[r2SCAN shifted to the HSE06 gap] Cu15Nb2V3S20 (P-42m, #111): ordinary index n_o at 589 nm (E ⊥ c) = 2.91, refractive index at 589 nm for light polarized along c = 2.90